{"formula": "Ge0.875Sn0.125/Si0.71875Ge0.1875Sn0.09375 grown on Ge(001)", "xc": "HSE06 + spin-orbit coupling", "conduction-band edge of Si0.71875Ge0.1875Sn0.09375 above that of Ge0.875Sn0.125 [eV]": -0.342, "valence-band edge of Ge0.875Sn0.125 above that of Si0.71875Ge0.1875Sn0.09375 [eV]": 0.595}
{"formula": "TaPt4Zn3", "sg": "P4/mmm", "xc": "r2SCAN", "n(Ta 5d) per atom summed over filled states": 4.0, "tantalum 5d band centre (filled states only, Fermi level at zero) [eV]": -2.99, "n(Pt 5d) per atom summed over filled states": 9.2, "platinum 5d band centre (filled states only, Fermi level at zero) [eV]": -3.76, "n(Zn 3d) per atom summed over filled states": 10, "zinc 3d band centre (filled states only, Fermi level at zero) [eV]": -7.51}
{"formula": "BaCaMg2Si2", "sg": "P-3m1", "xc": "r2SCAN", "shortest Mg–Si distance [Å]": 2.73, "shortest Ca–Mg distance [Å]": 3.07, "shortest Ba–Si distance [Å]": 3.59}
{"formula": "Hf3N", "sg": "P6322", "xc": "r2SCAN", "dip position in the reflection spectrum [nm]": 570, "minimum reflectance of the dip [%]": 43}